With DFT (r2SCAN), we obtain for Hg2CdTe2Se (Imm2, No. 44) a density of 7.06 g/cm³, an energy above competing phases of 35 meV/atom and a cohesive energy of 1.86 eV/atom.

With DFT (r2SCAN), we obtain for MgZnS2 (P3m1, No. 156) (remark: signs depend on the cell's orientation) a Pockels coefficient (r22) of 1.42 pm/V, a Pockels coefficient (r13) of -0.37 pm/V, a Pockels coefficient (r51) of -0.25 pm/V and a Pockels coefficient (r33) of 0.15 pm/V.

Calculations on RbTlPu2Cl8 (P2/m, No. 10) with hybrid DFT (HSE06) yield a computed least direct gap of 3.59 eV.

Calculations on Hf3RuZn2 (P4/mmm, No. 123) with DFT (PBEsol) yield an elastic constant C33 of 179.4 GPa, an elastic constant C44 of 81.77 GPa, a Drude plasma energy (mean over directions) of 2.350 eV, a Drude plasma energy (in the basal plane) of 2.270 eV, a Drude plasma energy (along c) of 2.503 eV and a resistivity times mean free path, ρλ (mean over directions) of 36.39 10⁻¹⁶ Ω m².

With DFT (r2SCAN), we obtain for Sr3Pd3Ga (C2/m, No. 12) an elastic constant (C46) of 2.5 GPa.

Calculations on InGaAs2 (I-42d, No. 122) with r2SCAN with spin–orbit coupling (remark: The undoped crystal's own electrons and holes change the coefficient by 10 μV/K or more up to 10¹⁸ per cm³ at 600 K and up to 10¹⁹ at 900 K, and the second set's often at heavier doping and lower temperature too. Those values, of which some even have their sign reversed, hang on the gap, and on giving electrons and holes the same relaxation time. r2SCAN usually makes a gap too narrow. HSE06 gives these bands a gap of 0.80 eV) yield a undoped Seebeck coefficient (300 K) of -601 μV/K, a undoped Seebeck coefficient (600 K) of -287 μV/K and a undoped Seebeck coefficient (900 K) of -185 μV/K.

Calculations on Y2CoAgC (P4/mmm, No. 123) with DFT (r2SCAN) yield an energy of formation of -0.38 eV per atom.

Calculations on FeRh2Se4 (C2/m, No. 12) with DFT (r2SCAN) yield a rms displacement along one axis at 298 K (Fe) of 0.107 Å, a rms displacement along one axis at 298 K (Rh) of 0.077 Å and a rms displacement along one axis at 298 K (Se) of 0.084 Å.